First-principles data

Crystal, Symmetry, Method, Result
Au6 La1, C2/c, r²SCAN, unit-cell volume (Z = 4) 562.8 Å³
Bi1 K3 O9 Ta2, P3̄m1, MACE-MPA-0 (machine-learned potential), conventional cell volume 207.7 Å³; number of formula units Z 1
In4BAs4Sb, R3m, PET-MAD-S 1.6 (machine-learned potential), cell volume (hexagonal axes) 800.5 Å³; number of formula units Z 3; volume per atom 26.68 Å³
La1 Rh1 Sb1, Pnma, r²SCAN, conventional cell volume (Z = 4) 282.1 Å³
Ir1 Mg1 O6 Sr3, R3̄c, r²SCAN, "cell volume V (hexagonal axes, Z = 6) 893.6 Å³; volume per atom 13.54 Å³"
Pb1 Si1, I4̄m2, r²SCAN, unit cell volume 97.13 Å³; number of formula units Z 2
Ba1 Ca1 Nb2 O6, P4/mmm, MACE-MPA-0 (machine-learned potential), conventional cell volume 137.1 Å³; number of atoms in the cell 10
Co1 Ir1 Ni1 Si6, P3m1, r²SCAN, cell volume V 121.8 Å³; number of atoms in the cell 9
Cr1 Ga1 O8 V2, C2/m, r²SCAN, cell volume (24 atoms) 275.5 Å³
Ba2NiWSe6, Fm-3m, PBEsol, conventional cell volume (40 atoms) 955.4 Å³
Ag5 Br2 Cl4 Li1, Amm2, r2SCAN+rVV10, unit cell volume 559.9 Å³; number of atoms in the cell 24; volume per atom 23.33 Å³
Ca1 O4 Y2, Fd3̄m, OFR2, cell volume V (56 atoms) 870.3 Å³
Ag1 Cl6 Mn1 Y1, P3̄1c, r2SCAN+U+rVV10, unit cell volume 443.9 Å³; number of formula units Z 2; volume per atom 24.66 Å³
Al2NP, P3m1, BLYP, volume of the unit cell (Z = 2) 128.3 Å³
Cu1 Sc5 Zn4, P4/mmm, r²SCAN, conventional cell volume (Z = 1) 181.7 Å³
C1 In1 Lu3, Pm3̄m, PET-OMat-S (machine-learned potential), unit-cell volume (5 atoms) 109.2 Å³